Simulation summary

Calculations on hcp Mg(10-10) (P63/mmc, #194) with r²SCAN yield a surface energy per unit area of 0.70 J m-2. In experiments on Mg (P63/mmc), the mean surface energy is 0.79 J/m².

Calculations on rhombohedral GaInO6SnSr (R3, #146) with r²SCAN yield a low-frequency dielectric constant of 12.6.

Calculations on rhombohedral Ba3IrO9Ru2 (R-3m, #166) with r²SCAN yield a shear modulus G of 47.5 GPa, a Young's modulus of 125 GPa, a negative ratio of transverse to axial strain of 0.32, a volumetric mass density of 7.55 g/cm^3, a B of 114 GPa and an A^U of 0.42.

Calculations on hole-type charge carriers in monoclinic C14H6AgN7O3 (Cm, #8) with r2SCAN+SOC yield a Seebeck coefficient α for a doping density of 1e+18/cm³ at 600 K of 715 μV K⁻¹, a Seebeck coefficient α for a doping density of 1e+19/cm³ at 600 K of 516 μV K⁻¹, a Seebeck coefficient α for a doping density of 1e+20/cm³ at 600 K of 316 μV K⁻¹ and a Seebeck coefficient α for a doping density of 1e+21/cm³ at 600 K of 100 μV K⁻¹.

With r²SCAN, we obtain for monoclinic BiF7Ge (P21, #4) a m_h* (10° from c*) of 0.70 m_e, a hole effective mass along b of 1.9 m_e and a hole effective mass m_h* at 10° from [100] of 3.7 m_e.

With B3LYP, we obtain for monoclinic La2NaRbTe4 (P2/m, #10) a min. optical phonon freq. at Γ (imag. as negative) of 32.40 cm⁻¹.

Calculations on tetragonal FeTa5 (P4/mmm, #123) ((100)-plane biaxial strain: +2.4%) with HSEsol yield a magnetic moment per atom of 0.07 μB per atom.

Calculations on hexagonal CrIr6Ti (P-6m2, #187) with OFR2 yield a formation energy of -0.46 eV per atom.

With r²SCAN, we obtain for Ag2Ga6Al (R3) a worst-axis resistivity scaling figure of merit ρ_0 × λ of 10.9 ×10⁻¹⁶ Ω m².

With r²SCAN, we obtain for monoclinic Fe2Ir4Rh3 (C2/m, #12) a plasma frequency ω_p of 4.19 eV, a v_F,rms of 3.18 ×10⁵ m/s, a ρ·λ of 10.3 ×10⁻¹⁶ Ω m², a min. plasma freq. of 2.54 eV, a largest principal plasma frequency of 5.84 eV and a resistivity scaling figure of merit ρλ for the best axis of 5.79 ×10⁻¹⁶ Ω m².

With r²SCAN, we obtain for monoclinic AgGaO7P2 (P21/c, #14) a volumetric mass density of 4.41 g/cm^3.

Calculations on Be on Al's site next to Sc on Al's site in wurtzite AlN (P63mc) with PBE0 yield a binding energy of the complex (positive means attraction) for (Be_Al–Sc_Al)^{0} from Be_Al^{0} + Sc_Al^{0} of 0.09 eV and a binding energy of the complex (positive means attraction) for (Be_Al–Sc_Al)^{-} from Be_Al^{-} + Sc_Al^{0} of 0.10 eV.

With r2SCAN shifted to the HSE06 gap, we obtain for Cs2RbNdF6 (P21/c) a refractive index in the long-wavelength limit of 1.47, an electronic dielectric constant of 2.15, a RI at 589 nm of 1.47, a static electronic birefringence of 0.003, a 589 nm birefringence of 0.003 and an Abbe number V_d of 83.

With r2SCAN+rVV10, we obtain for BaMgSe2 (Cmcm) a formation energy of -1.91 eV per atom.

With r2SCAN+rVV10, we obtain for Rb3NaNp3S8 (R-3m) a number of electrons in occupied 4p states per Rb atom of 6.0, a centre of gravity of the occupied Rb 4p states with respect to the top of the valence band of -10.73 eV, a number of electrons in occupied 6d states per Np atom of 2.3, a number of electrons in occupied 5f states per Np atom of 3.9, a centre of gravity of the occupied Np 5f states with respect to the top of the valence band of -0.72 eV and a number of electrons in occupied 3p states per S atom of 4.7.

Calculations on cubic AgAlCl6Fr2 (Fm-3m, #225) with r2SCAN+rVV10 yield a formation energy of -1.86 eV per atom.

With r²SCAN, we obtain for tetragonal AgLaY2 (P4/mmm, #123) a width of the energy range where the principal components of Re ε differ in sign of 0.00 eV and a mean ε2 over 800–2500 nm (interband only, no Drude term) of 38.

Calculations on a Ga-on-As antisite defect neighboring a Ga-on-As antisite defect in zinc-blende AsGa (F-43m, #216) with HSE06 yield a double acceptor level (-/2-) above E_v of 0.55 eV and a double acceptor level (-/2-) below E_c of 0.80 eV.

Calculations on orthorhombic Ge2LaPd (Cmcm, #63) with r²SCAN yield an average volume per atom of 21.2 Å^3/atom.

Calculations on MgAl2SiN4 (Pmn21) with r²SCAN yield a formation energy of -1.50 eV per atom.

Calculations on triclinic N2O11Zr7 (P1, #1) with r²SCAN (remark: signs depend on the cell's orientation) yield a piezoelectric charge coefficient d11 of -3.1 pC/N, a piezoelectric charge coefficient d12 of -0.9 pC/N, a piezoelectric charge coefficient d13 of 0.4 pC/N, a piezoelectric charge coefficient d14 of -2.4 pC/N, a piezoelectric charge coefficient d15 of -6.2 pC/N and a piezoelectric charge coefficient d16 of -4.8 pC/N.

With r²SCAN, we obtain for BaVN2 (Cmce) a shear modulus G of 32.2 GPa, a Young's modulus of 86.7 GPa, a negative ratio of transverse to axial strain of 0.35, a volumetric mass density of 5.43 g/cm^3, a B of 93.5 GPa and an A^U of 1.2.

Calculations on CsK2NbO4 (I-42m) with r2SCAN shifted to the HSE06 gap yield a refractive index in the long-wavelength limit of 1.70, an electronic dielectric constant of 2.88, a RI at 589 nm of 1.72, a static electronic birefringence of 0.008, a 589 nm birefringence of 0.009 and an Abbe number V_d of 41.

Calculations on hexagonal AsInOSr (P63mc, #186) (T/K = 300) with r²SCAN yield a lattice heat conductivity of 5.1 W/m·K, a κ_L (isotopically pure) of 5.1 W/m·K, a phonon thermal conductivity κ_ph in grains of size 100 nm of 3.4 W/m·K, a lattice thermal diffusivity of 3.1 mm²/s, a constant-volume volumetric heat capacity ρc_v of 1.64 MJ/(m³ K) and an anharmonic phonon line width in % of frequency (heat-capacity-weighted average) of 1.6.

Calculations on SrCu2InSn (P4/nmm) with r²SCAN yield a magnetic moment per atom of 0.00 μB per atom.

Calculations on a missing N atom in orthorhombic N3Sr2Ta (Cmc21, #36) (crystallographic site 8b, atomic coordinates (0.14, 0.2, 0.53)) with HSE06 (remark: further charges may be stable) yield a double donor level (2+/+) above E_v of 0.45 eV, a double donor level (2+/+) below E_c of 2.83 eV, a donor level (+/0) above E_v of 2.81 eV and a donor level (+/0) below E_c of 0.47 eV.

With r2SCAN+rVV10, we obtain for P42/mnm CrO2(110) on R-3m Ti8C5(01-12) a work of separation (WoS) of 7.17 J m-2, a d_min (film–substrate) of 1.91 Å and a contact potential difference of 2.25 eV.

Calculations on tetragonal AsYZr(001) (I4/mmm, #139) (top layer Y, then As) with r²SCAN yield a surface energy per unit area of 1.00 J m-2.

Calculations on tetragonal Cu5Pd2Pt (I4/mmm, #139) with r²SCAN yield an imaginary part of the interband dielectric function at 0.5 eV of 103, an imaginary part of the interband dielectric function at 0.75 eV of 56, an imaginary part of the interband dielectric function at 1 eV of 40, an imaginary part of the interband dielectric function at 1.25 eV of 29, an imaginary part of the interband dielectric function at 1.5 eV of 24 and an imaginary part of the interband dielectric function at 2 eV of 17.

With r2SCAN with HSE06 band edges, we obtain for a missing Mg atom in tetragonal AgGaMg2S4 (I-42m, #121) (in the growth limit that most favours this defect) a formation energy (charge +4, Fermi level at VBM) of 2.12 eV, a formation energy (charge +3, Fermi level at VBM) of 1.67 eV, a formation energy (charge +2, Fermi level at VBM) of 1.46 eV, a formation energy (charge +1, Fermi level at VBM) of 2.28 eV, a formation energy (charge -1, Fermi level at VBM) of 3.27 eV and a formation energy (charge -2, Fermi level at VBM) of 4.85 eV.

Calculations on hexagonal Al3BC3 (P63cm, #185) (T/K = 600) with r²SCAN yield a median speed of heat-carrying phonons along the highest-κ direction of 4.8 km s⁻¹ and a median lifetime of phonons carrying heat along the best-conducting direction of 19 ps.

With HSE06, we obtain for trigonal BiBr6CsGe (P312, #149) a calculated minimum direct band gap of 3.582 eV, a G_Hill of 3.58 GPa, a polycrystalline Young's modulus (Hill) of 9.66 GPa, a single-crystal elastic constant C11 of 19.61 GPa, a single-crystal elastic constant C12 of 12.09 GPa and a single-crystal elastic constant C13 of 7.52 GPa.